DFT results

| Formula | Space group | Case | experiment | Functional | Remark | Result |
|---|---|---|---|---|---|---|
| ordered Hf1.5Zr0.5CN(11-20) surface | R3m, #160 | 8.1 Å film | - | hybrid DFT (HSE06) | - | density of states within about 0.2 eV of the Fermi level 0.251 states/eV per atom |
| CdBaTe2 | I-4m2, #119 | on the lattice of BaCuTe2 | - | SCAN+rVV10 | - | density of states within about 0.2 eV of the Fermi level 0.155 states/eV per atom; mean Fermi velocity 4.818 10⁵ m/s |
| Ru6Pd | R-3m, #166 | - | - | r2SCAN+rVV10 | - | density of states within about 0.2 eV of the Fermi level 1.085 states/eV per atom |
| Au6Ag5Ge | C2/m | (010) surface, 8.6 Å film | - | hybrid DFT (HSE06) | - | density of states within about 0.2 eV of the Fermi level 0.288 states/eV per atom |
| LaTaGe | P4/nmm | (100) surface, 8.1 Å film | - | r2SCAN+SOC | - | density of states within about 0.2 eV of the Fermi level 0.715 states/eV per atom |
| Ru4Ir3 | Imm2, #44 | - | - | DFT-PBEsol | - | density of states within about 0.2 eV of the Fermi level 0.901 states/eV per atom |
| NbPt2 | Immm | +0.8% biaxial strain in the (001) plane | - | SOGGA11 | - | density of states within about 0.2 eV of the Fermi level 0.560 states/eV per atom; mean Fermi velocity 6.110 10⁵ m/s; energy relative to the unstrained cell 2.645 meV/atom; mean in-plane stress, positive in tension 3.632 GPa |
| FeMnSe3 | Cmc21 | - | - | MS-B86bl | - | density of states within about 0.2 eV of the Fermi level 0.431 states/eV per atom; spin polarisation near the Fermi level -20.78 %; largest spin moment on one atom 2.726 μB |
| AgW6(001) surface | C2/m, #12 | 10.5 Å film | - | DFT (r2SCAN) | - | density of states within about 0.2 eV of the Fermi level 0.828 states/eV per atom |
| Ru2HfSi2(100) surface | I4/mmm, #139 | 8.1 Å film | - | r2SCAN-L | - | density of states within about 0.2 eV of the Fermi level 0.560 states/eV per atom |
| Cr2Ta3 | I4/mmm, #139 | on the lattice of Ta3Mo2 | - | hybrid DFT (HSE06) | - | density of states within about 0.2 eV of the Fermi level 0.953 states/eV per atom |
| PdMn2Hf3 | P4/mmm, #123 | +1% biaxial strain in the (110) plane | - | DFT (r2SCAN) | - | density of states within about 0.2 eV of the Fermi level 0.395 states/eV per atom; mean in-plane stress, positive in tension 2.744 GPa |
| V2CrS6 | C2/m, #12 | - | - | r2SCAN+D3(BJ) | doubtful | density of states within about 0.2 eV of the Fermi level 0.419 states/eV per atom |
| AuVS2 | R-3m | at 20 GPa | - | AM05 | - | density of states within about 0.2 eV of the Fermi level 0.368 states/eV per atom; mean Fermi velocity 4.123 10⁵ m/s |
| GaMnGe | P4/nmm, #129 | +3.6% biaxial strain in the (001) plane, other dimensions held | unstrained GaMnGe (Cu2Sb type, P4/nmm): ordered moment = 1.66 μB (for Mn, M(I) site) | WC | - | density of states within about 0.2 eV of the Fermi level 0.760 states/eV per atom; spin polarisation near the Fermi level -49.02 %; largest spin moment on one atom 1.776 μB; magnetocrystalline anisotropy (positive for an easy axis) 0.072 meV/atom; magnetocrystalline anisotropy per volume (positive for an easy axis) 0.740 MJ/m³; orbital moment of the most magnetic element 0.035 μB |
| Ag6Pt | R-3m, #166 | at 10 GPa | - | DFT (r2SCAN) | - | density of states within about 0.2 eV of the Fermi level 0.245 states/eV per atom |
| Al3AgTi | P3m1, #156 | at 10 GPa | - | DFT (r2SCAN) | - | density of states within about 0.2 eV of the Fermi level 0.544 states/eV per atom |
| TiAl3-type Pd3Ta | - | - | - | AM05 | - | density of states within about 0.2 eV of the Fermi level 0.353 states/eV per atom; mean Fermi velocity 5.331 10⁵ m/s |
| GaMg2Ag | R3m, #160 | - | - | SOGGA | doubtful | density of states within about 0.2 eV of the Fermi level 0.327 states/eV per atom |
| LaBa8 | I4/mmm, #139 | - | - | hybrid DFT (HSE06) | - | density of states within about 0.2 eV of the Fermi level 1.395 states/eV per atom |
| Ni4Cr | I4/m, #87 | on the lattice of MoNi4 | - | DFT-PBEsol | - | density of states within about 0.2 eV of the Fermi level 1.401 states/eV per atom |
| V2TiSi6 | C222, #21 | on the lattice of TiNb2Si6 | - | DFT-PBEsol | - | density of states within about 0.2 eV of the Fermi level 0.375 states/eV per atom |
| HfCu2P2 | P-3m1, #164 | -1% biaxial strain in the (0001) plane | - | TM | - | density of states within about 0.2 eV of the Fermi level 0.130 states/eV per atom; energy relative to the unstrained cell 3.109 meV/atom; mean in-plane stress, positive in tension -3.125 GPa |
| CuFeP | P4/nmm, #129 | - | - | rev-vdW-DF2 | - | density of states within about 0.2 eV of the Fermi level 0.489 states/eV per atom |